Simulation summary

crystal; space group; method; result
ZrS₂; P6₃mc, #186; r2SCAN+D3(BJ); volume of the unit cell (6 atoms) 137.8 Å³
Mo₃Al₅; Cmmm, #65; DFT (r2SCAN); "volume of the unit cell 239.8 Å³; number of formula units Z 2"
ScTiSi; P-62m; DFT (PBE); "volume of the unit cell 162.0 Å³; number of formula units Z 3"
ordered Sc₀.₅Al₀.₅N; R3̄m, #166; TPSS; "volume of the unit cell (hexagonal axes, 12 atoms) 119.4 Å³; volume per atom 9.950 Å³"
LiSe₂; Pa3̄, #205; PET-MAD-S 1.6 (machine-learned potential); volume of the unit cell (12 atoms) 261.6 Å³
Cu₃PSeS₃; Pmn2₁, #31; r2SCAN+rVV10; volume of the unit cell (Z = 2) 283.0 Å³
HfScNb₂; Cmm2, #35; PET-OMat-S (machine-learned potential); "volume of the unit cell 165.6 Å³; number of formula units Z 2"
ordered Mg₀.₅Zn₀.₅Se; P4̄m2, #115; DFT (PBE); "volume of the unit cell (4 atoms) 100.7 Å³; volume per atom 25.18 Å³"